First-principles data

Q: What does r²SCAN+rVV10 give for a-AlYHfOx (Al:Y:Hf = 42:33:25) (remark: a learned potential made the glass)?
A: The S_vib(300 K) is 2.16 k_B per atom and the energy of zero-point motion is 74.2 meV/atom.

Task: estimate the PBEsol+DMFT result for BaCu3O4 (Cmmm) (uniaxially strained by -2.25% along [100]).
Answer: electronic specific-heat coefficient γ 22.152 mJ/(mol K²)

Q: What does DFT (r2SCAN) give for CoAl2Si2 (C2/m)?
A: The phonon contribution to the entropy (T = 50 K) is 3.5 J/(mol K), the phonon contribution to the entropy (T = 100 K) is 22.0 J/(mol K), the phonon contribution to the entropy (T = 200 K) is 71.0 J/(mol K), the phonon contribution to the entropy (T = 298 K) is 111.0 J/(mol K), the phonon contribution to the entropy (T = 600 K) is 191.5 J/(mol K) and the phonon contribution to the entropy (T = 1000 K) is 253.5 J/(mol K).

Q: What does DFT (r2SCAN) give for HfCoRu2B (P4/mmm)?
A: The energy above the ground-state hull is 55 meV/atom, the cohesive energy (E_coh) is 6.46 eV atom⁻¹, the DOS at the Fermi level is 0.40 per eV per atom, the bare Sommerfeld coefficient is 4.75 mJ/(mol K²), the calculated density is 11.49 g cm⁻³ and the formation enthalpy with spin-orbit coupling is -0.482 eV atom⁻¹.

Q: What does DFT (r2SCAN) give for Heusler YPd2Pb (Fm-3m)?
A: The energy above the ground-state hull is 11 meV/atom, the cohesive energy (E_coh) is 4.53 eV atom⁻¹, the DOS at the Fermi level is 0.46 per eV per atom, the bare Sommerfeld coefficient is 4.36 mJ/(mol K²), the calculated density is 10.55 g cm⁻³ and the formation enthalpy with spin-orbit coupling is -0.727 eV atom⁻¹.

Task: estimate the DFT (r2SCAN) result for Mg2VRh5B2 (P4/mbm).
Answer: energy above the ground-state hull 4 meV/atom, cohesive energy (E_coh) 5.35 eV atom⁻¹, DOS at the Fermi level 0.27 per eV per atom, bare Sommerfeld coefficient 6.5 mJ/(mol K²) and calculated density 8.31 g cm⁻³

Task: estimate the DFT (r2SCAN) result for LaTiGe (P4/nmm).
Answer: energy above the ground-state hull 6 meV/atom, cohesive energy (E_coh) 4.89 eV atom⁻¹, DOS at the Fermi level 0.51 per eV per atom, bare Sommerfeld coefficient 3.60 mJ/(mol K²) and calculated density 6.02 g cm⁻³

Q: What does DFT (r2SCAN) give for MoMnFe2 (F-43m)?
A: The energy above the ground-state hull is 156 meV/atom, the cohesive energy (E_coh) is 4.39 eV atom⁻¹, the DOS at the Fermi level is 0.72 per eV per atom, the bare Sommerfeld coefficient is 6.76 mJ/(mol K²) and the calculated density is 8.67 g cm⁻³.